Q: What does r2SCAN meta-GGA give for HfCrIr<sub>2</sub> (P4/mmm)?
A: The net magnetic moment is 0.00 μB/formula unit.

Task: estimate the DFT-LDA result for ZrSnMoO<sub>6</sub> (Cm) (remark: another spin order may be lower).
Answer: magnetic moment 1.82 μB per formula unit

Task: estimate the DFT (PBE) result for Cr<sub>23</sub>C<sub>6</sub> (Fm-3m).
Answer: total magnetic moment 0.00 μB per formula unit

Q: What does LAK give for VSn<sub>2</sub>NbTe<sub>8</sub> (P2/m) (remark: another spin order may be lower)?
A: The magnetic moment per formula unit is 2.19 μB.